r2SCAN+rVV10 run on Ba4GeBi4 (P42/nmc) finished: mean Bader basin volume (Ba) = 31.6 Å³, mean Bader basin volume (Ge) = 22.9 Å³, mean Bader basin volume (Bi) = 55.5 Å³
r2SCAN+rVV10 shifted to the HSE06 gap run on As2 Ge1 S6 Tl2 (No. 147) finished: refractive index at long wavelengths = 2.96, electronic permittivity = 8.75, refractive index at 589 nm = 3.37, birefringence at long wavelengths = 0.268, birefringence at 589 nm = 0.493, onset of direct absorption at 1 per μm = 1.49 eV
r2SCAN+rVV10 run on Ni2AsS2 (P63/mmc) finished: unscreened plasma energy of free electrons = 3.28 eV, least unscreened plasma energy over polarisations = 2.64 eV, lowest plasmon = 4.92 eV, width of clear window above plasmon = 0.00 eV, sunlight absorbed by an opaque piece = 44 %, daylight through a 10 nm film = 22 %
DFT (r2SCAN) run on Hf2Zr3Sb3 (P63/mcm) finished: magnetisation = 0.085 T, spin polarisation at Fermi level = 26 %
DFT (r2SCAN) run on Zn2ScAl3O8 (Cm) finished: density = 4.453 g/cm³, mean distance to the nearest neighbour = 1.896 Å, lattice constant a = 16.91 Å, lattice constant b = 3.135 Å, lattice constant c = 5.447 Å, β of the conventional cell = 96.39 °
r2SCAN + spin-orbit coupling run on Ag2 Ba1 Ge1 S1 Se3 (No. 1), electron carriers (remark: The undoped crystal's own electrons and holes change the coefficient by 10 μV/K or more up to 10¹⁹ per cm³ at 900 K, and the second set's often at heavier doping and lower temperature too. Those values hang on the gap, and on giving electrons and holes the same relaxation time. r2SCAN usually makes a gap too narrow. HSE06 gives these bands a gap of 1.13 eV) finished: highest power factor over relaxation time (with a coefficient of at least 100 microvolt per K, 300 K) = 4.6 ×10¹⁰ W/(m K² s), highest power factor over relaxation time (with a coefficient of at least 100 microvolt per K, 600 K) = 13 ×10¹⁰ W/(m K² s)
r2SCAN+U+rVV10 shifted to the HSE06 gap run on RbMn2Cl5 (Cmcm) finished: refractive index at long wavelengths = 1.77, electronic permittivity = 3.13, refractive index at 589 nm = 1.80, birefringence at long wavelengths = 0.015, birefringence at 589 nm = 0.018, Abbe number = 40
r2SCAN+rVV10 run on Au2 F8 Zn1 (No. 12) finished: nearest neighbours (Au–F) = 1.91 Å, nearest neighbours (Zn–F) = 1.96 Å
DFT (r2SCAN) run on Cu1 O4 W1 (No. 2) finished: vibrational free energy (50 K) = 71 meV/atom, vibrational free energy (100 K) = 70 meV/atom, vibrational free energy (200 K) = 60 meV/atom, vibrational free energy (298 K) = 43 meV/atom, vibrational free energy (600 K) = -44 meV/atom, vibrational free energy (1000 K) = -213 meV/atom
MACE-MPA-0+D3(BJ) (machine-learned potential) run on Cs3 In2 O6 Tl1 (No. 12) finished: transverse speed of sound in a polycrystal = 2.252 km/s, elastic Debye temperature = 287.4 K
DFT (r2SCAN) run on La1 P1 Ru2 Sn1 (No. 129) finished: formation energy = -0.76 eV/atom
DFT (r2SCAN) run on Al3 O5 Zn1 (No. 11) finished: volume = 10.9 Å³/atom
DFT-PBEsol run on Cu1 O4 Sr2 (No. 139), at 8 gigapascals finished: lowest optical phonon at the zone centre (negative if imaginary) = 135.0 cm⁻¹
r2SCAN+D3(BJ) run on S8 Sn2 Ta1 Zr1 (No. 10), under biaxial strain of +2.4% in the (100) plane, other dimensions fixed finished: mean distance to the nearest neighbour = 2.526 Å, shortest distance from Ta to its first shell of neighbours = 2.447 Å, longest distance from Ta to its first shell of neighbours = 2.506 Å
DFT (r2SCAN) run on BaPd2P4 (I4/mmm), (101) surface, ending in half a plane of Ba over Pd finished: outer atoms move out from slab middle (Ba) = -0.41 Å
HSE06 + spin-orbit coupling run on Ge1 Nb2 O6 (No. 15), free holes finished: Seebeck coefficient at 300 K (doping 1e+18 per cm³) = 617 μV/K, Seebeck coefficient at 300 K (doping 1e+19 per cm³) = 418 μV/K, Seebeck coefficient at 300 K (doping 1e+20 per cm³) = 224 μV/K, Seebeck coefficient at 300 K (doping 1e+21 per cm³) = 63 μV/K
r2SCAN + spin-orbit coupling run on Mg2 Se1 Te1 (No. 8), electron carriers finished: highest power factor over relaxation time (with a coefficient of at least 100 microvolt per K, 300 K) = 1.9 ×10¹⁰ W/(m K² s), highest power factor over relaxation time (with a coefficient of at least 100 microvolt per K, 600 K) = 11 ×10¹⁰ W/(m K² s), highest power factor over relaxation time (with a coefficient of at least 100 microvolt per K, 900 K) = 32 ×10¹⁰ W/(m K² s)
HSE06+BSE run on Na1 S1 Se1 Y1 (No. 160), [0001]–[11̄00] shear strain: +3% finished: binding energy of the lowest direct exciton = 0.536 eV, energy of the lowest bright exciton = 3.220 eV, onset of strong absorption (10 per μm) = 3.092 eV, reflectance at 589 nm = 20.36 %, refractive index at 589 nm = 2.645
DFT (r2SCAN) run on As3 Ga1 In4 P2 (No. 1), N atom occupying a P lattice site (next to 1 Ga and 3 In), site fraction 1/6 finished: substitution energy = 1.26 eV
DFT (r2SCAN) run on As3 Ge1 Ni4 Sr2 (No. 115) finished: permittivity at 633 nm (ε1) = -4.7, permittivity at 633 nm (ε2) = 9.8
DFT (r2SCAN) run on Au1 Rh1 Zn2 (No. 123) finished: plasma energy = 4.8 eV, root mean square Fermi speed = 0.86 ×10⁶ m/s, states of both spins at Fermi level = 0.17 per eV per atom, electron phonon coupling lambda = 0.16, transport electron phonon coupling = 0.16, phonon energy below which half of the transport coupling lies = 12 meV
DFT-PBEsol run on C4 Hf1 Si1 Zr2 (No. 156), under biaxial strain of +1.5% in the (112̄0) plane, other dimensions fixed (remark: doubtful) finished: static dielectric constant = 22.1
DFT (r2SCAN) run on Cr2 Zr1 (No. 63) finished: elastic constant (C44) = 40.5 GPa, elastic constant (C55) = 54.6 GPa, elastic constant (C66) = 34.6 GPa
r2SCAN+rVV10 run on K4AgPu3S8 (C2/m) finished: band centre from the Fermi level (filled shells, Pu 5f) = -1.55 eV, electrons per atom (filled shells, S 3p) = 4.7, band centre from the Fermi level (filled shells, S 3p) = -2.60 eV